DFT results

At the PET-MAD, harmonic, on a structure that the potential relaxed and DFT didn't level, trigonal Pt1 Si3 (P-3m1) shows an ω_upper/ω_lower of the lowest phonon gap (MLIP, 1 if none) of 1, a zero-point energy from a machine-learned potential of 47.9 meV/atom and a vibrational entropy at 298 K from a machine-learning potential of 103.6 J/(mol K).
At the PET-MAD, harmonic, on a structure that the potential relaxed and DFT didn't level, monoclinic Al2 O5 W1 (P21/c) shows an ω_upper/ω_lower of the lowest phonon gap (MLIP, 1 if none) of 1, a zero-point energy from a machine-learned potential of 82.0 meV/atom and a vibrational entropy at 298 K from a machine-learning potential of 108.0 J/(mol K).
At the a learned potential, harmonic, on a structure that the potential relaxed and DFT didn't level, hexagonal Ta2N (P-31m) shows an ω_upper/ω_lower of the lowest phonon gap (MLIP, 1 if none) of 2.26, a zero-point energy from a machine-learned potential of 55.9 meV/atom and a vibrational entropy at 298 K from a machine-learning potential of 74.7 J/(mol K). In experiments on Ta2N (hexagonal), the standard entropy is 74.5 J/(mol K) (298 K).
According to a learned potential, harmonic, on a structure that the potential relaxed and DFT didn't, hexagonal B5 Be1 Sc3 (P-62m) has an ω_upper/ω_lower of the lowest phonon gap (MLIP, 1 if none) of 1, a zero-point energy from a machine-learned potential of 86.5 meV/atom and a vibrational entropy at 298 K from a machine-learning potential of 108.0 J/(mol K).
According to PET-MAD, harmonic, on a structure that the potential relaxed and DFT didn't, orthorhombic Mo1 N5 Y3 (Pnma) has an ω_upper/ω_lower of the lowest phonon gap (MLIP, 1 if none) of 1.07, a zero-point energy from a machine-learned potential of 63.7 meV/atom and a vibrational entropy at 298 K from a machine-learning potential of 190.8 J/(mol K).
At the PET-MAD, harmonic, on a structure that the potential relaxed and DFT didn't level, monoclinic Au1 P1 Ti1 (Pm) shows an ω_upper/ω_lower of the lowest phonon gap (MLIP, 1 if none) of 1.02, a zero-point energy from a machine-learned potential of 37.9 meV/atom and a vibrational entropy at 298 K from a machine-learning potential of 97.2 J/(mol K).
According to a learned potential, harmonic, on a structure that the potential relaxed and DFT didn't, cubic Ga4 O11 V2 (P213) has an ω_upper/ω_lower of the lowest phonon gap (MLIP, 1 if none) of 1.02, a zero-point energy from a machine-learned potential of 75.9 meV/atom and a vibrational entropy at 298 K from a machine-learning potential of 338 J/(mol K).
At the a learned potential, harmonic, on a structure that the potential relaxed and DFT didn't level, triclinic Mg1 O4 W1 (P-1) shows an ω_upper/ω_lower of the lowest phonon gap (MLIP, 1 if none) of 1.03, a zero-point energy from a machine-learned potential of 76.4 meV/atom and a vibrational entropy at 298 K from a machine-learning potential of 105.6 J/(mol K). Measurements on Mg1 O4 W1 (monoclinic, P2/c) find a standard entropy of 101.2 J/(mol K) (298 K).
According to a learned potential, harmonic, on a structure that the potential relaxed and DFT didn't, Ba2MgWO6 (Fm-3m) has an ω_upper/ω_lower of the lowest phonon gap (MLIP, 1 if none) of 1.08, a zero-point energy from a machine-learned potential of 61.2 meV/atom and a vibrational entropy at 298 K from a machine-learning potential of 216 J/(mol K).
According to PET-MAD, harmonic, on a structure that the potential relaxed and DFT didn't, orthorhombic Au3 O6 Y1 (Pmmn) has an ω_upper/ω_lower of the lowest phonon gap (MLIP, 1 if none) of 1.06, a zero-point energy from a machine-learned potential of 63.7 meV/atom and a vibrational entropy at 298 K from a machine-learning potential of 220 J/(mol K).
According to a learned potential, harmonic, on a structure that the potential relaxed and DFT didn't, orthorhombic N6 Si1 Sr7 (Pbcn) has an ω_upper/ω_lower of the lowest phonon gap (MLIP, 1 if none) of 1.11, a zero-point energy from a machine-learned potential of 51.1 meV/atom and a vibrational entropy at 298 K from a machine-learning potential of 364 J/(mol K).
According to PET-MAD, harmonic, on a structure that the potential relaxed and DFT didn't, orthorhombic Si1 Zr6 (Fmmm) has an ω_upper/ω_lower of the lowest phonon gap (MLIP, 1 if none) of 1.06, a zero-point energy from a machine-learned potential of 29.8 meV/atom and a vibrational entropy at 298 K from a machine-learning potential of 242.9 J/(mol K).
At the PET-MAD, harmonic, on a structure that the potential relaxed and DFT didn't level, monoclinic Nb4 Si3 (C2/c) shows an ω_upper/ω_lower of the lowest phonon gap (MLIP, 1 if none) of 1.13, a zero-point energy from a machine-learned potential of 45.3 meV/atom and a vibrational entropy at 298 K from a machine-learning potential of 173.6 J/(mol K).
At the a learned potential, harmonic, on a structure that the potential relaxed and DFT didn't level, monoclinic ordered Hf0.25Zr0.5Ti0.25Pt (Pm) shows an ω_upper/ω_lower of the lowest phonon gap (MLIP, 1 if none) of 1, a zero-point energy from a machine-learned potential of 25.7 meV/atom and a vibrational entropy at 298 K from a machine-learning potential of 75.8 J/(mol K).
At the PET-MAD, harmonic, on a structure that the potential relaxed and DFT didn't level, monoclinic Au3 P2 Y1 (C2/m) shows an ω_upper/ω_lower of the lowest phonon gap (MLIP, 1 if none) of 1.07, a zero-point energy from a machine-learned potential of 28.2 meV/atom and a vibrational entropy at 298 K from a machine-learning potential of 239.4 J/(mol K).
At the a learned potential, harmonic, on a structure that the potential relaxed and DFT didn't level, MgGeO3 ilmenite shows an ω_upper/ω_lower of the lowest phonon gap (MLIP, 1 if none) of 1, a zero-point energy from a machine-learned potential of 82.0 meV/atom and a vibrational entropy at 298 K from a machine-learning potential of 67.0 J/(mol K). Experiment gives MgGeO3 (phase not stated) a standard entropy of 70.5 J/(mol K) (298 K).
At the a learned potential, harmonic, on a structure that the potential relaxed and DFT didn't level, orthorhombic Ge1 Ir1 Sc1 (Pnma) (element: Ge) shows an ω_upper/ω_lower of the lowest phonon gap (MLIP, 1 if none) of 1, a zero-point energy from a machine-learned potential of 34.4 meV/atom, a vibrational entropy at 298 K from a machine-learning potential of 93.0 J/(mol K), a MLIP-predicted mean germanium phonon frequency of 213 1/cm and a 1D u_rms (Ge, 298 K, ML potential) of 0.066 angstrom.
According to PET-OMat, harmonic, on a structure that the potential relaxed and DFT didn't, orthorhombic Cu1 Hf1 O6 Y2 (Pbcn) has an ω_upper/ω_lower of the lowest phonon gap (MLIP, 1 if none) of 1.05, a zero-point energy from a machine-learned potential of 57.4 meV/atom and a vibrational entropy at 298 K from a machine-learning potential of 217 J/(mol K).
At the PET-MAD, harmonic, on a structure that the potential relaxed and DFT didn't level, monoclinic Ge3 Ta2 Zr1 (P21/c) shows an ω_upper/ω_lower of the lowest phonon gap (MLIP, 1 if none) of 1.04, a zero-point energy from a machine-learned potential of 29.9 meV/atom and a vibrational entropy at 298 K from a machine-learning potential of 204.0 J/(mol K).
At the PET-MAD, harmonic, on a structure that the potential relaxed and DFT didn't level, monoclinic Sb1 Se4 Si1 (C2/m) shows an ω_upper/ω_lower of the lowest phonon gap (MLIP, 1 if none) of 1.21, a zero-point energy from a machine-learned potential of 30.5 meV/atom and a vibrational entropy at 298 K from a machine-learning potential of 228.6 J/(mol K).
According to PET-MAD, harmonic, on a structure that the potential relaxed and DFT didn't, tetragonal Ba1 Mg1 Se6 Sn2 (I4/mcm) has an ω_upper/ω_lower of the lowest phonon gap (MLIP, 1 if none) of 1.13, a zero-point energy from a machine-learned potential of 25.7 meV/atom and a vibrational entropy at 298 K from a machine-learning potential of 411 J/(mol K).
At the a learned potential, harmonic, on a structure that the potential relaxed and DFT didn't level, rhombohedral Ge1 Sc2 Se1 (R-3m) shows an ω_upper/ω_lower of the lowest phonon gap (MLIP, 1 if none) of 1, a zero-point energy from a machine-learned potential of 33.4 meV/atom and a vibrational entropy at 298 K from a machine-learning potential of 123.6 J/(mol K).
At the PET-MAD, harmonic, on a structure that the potential relaxed and DFT didn't level, monoclinic Cu5 Ga1 O3 S1 (P21/c) shows an ω_upper/ω_lower of the lowest phonon gap (MLIP, 1 if none) of 1, a zero-point energy from a machine-learned potential of 49.6 meV/atom and a vibrational entropy at 298 K from a machine-learning potential of 293 J/(mol K).
At the PET-MAD, harmonic, on a structure that the potential relaxed and DFT didn't level, tetragonal ordered Sc0.8Al0.2N (I4/m) shows an ω_upper/ω_lower of the lowest phonon gap (MLIP, 1 if none) of 1, a zero-point energy from a machine-learned potential of 72.0 meV/atom and a vibrational entropy at 298 K from a machine-learning potential of 30.6 J/(mol K).